[r²SCAN+rVV10] rock-salt TbAs (100) on cubic PbSe (100): d_min (film–substrate) = 3.17 angstrom
[HSE] elemental silicon (Si), C_Si-Feᵢ pair: net spin moment at charge +1 = 3 μ_B, net spin moment at charge 0 = 2 μ_B
[GGA-PBEsol] monoclinic Sn₂Cs₂BrCl₅ (space group Cm, monoclinic): lowest Γ-point phonon frequency excluding acoustic modes (imaginary reported as negative) = -33.13 cm⁻¹, average electronic part of the relative permittivity = 3.925, long-wavelength index of refraction (isotropic average) = 1.981
[r²SCAN] monoclinic OsLi₅O₆ (space group C2/m, monoclinic): m_e* (DOS) = 7.6 m_e, N_C (300 K) = 5.3e+20 per cm³, separation between the lowest conduction band and the next one of the same spin = 0.05 eV, hole effective mass = 4.8 m_e, density of states effective mass of holes = 8.5 m_e, effective valence band density of states (300 K) = 6.3e+20 per cm³
[r²SCAN + SOC] Cs3Hg2Br5Cl2 (space group I4/mmm): valence-band spin splitting = 0.00 meV, valence-band spin-splitting coefficient α = 0.00 eV Å, conduction-electron spin splitting = 0.00 meV, linear spin-splitting coefficient of the conduction band = 0.00 eV Å
[r²SCAN] orthorhombic AgNiSc₃ (space group Fmmm, orthorhombic): average partial charge on scandium by Bader partitioning = 1.37 e, average partial charge on nickel by Bader partitioning = -2.38 e, average partial charge on silver by Bader partitioning = -1.73 e
[r²SCAN] monoclinic Al₂Se₅ (space group C2/m, monoclinic): computed Kane energy at the minimum direct band gap = 0.00 eV
[r²SCAN+rVV10] monoclinic HfCd₃Ag₈Ge₄Te₁₂Se₄ (space group Cm, monoclinic): ΔE_f = -0.20 eV atom⁻¹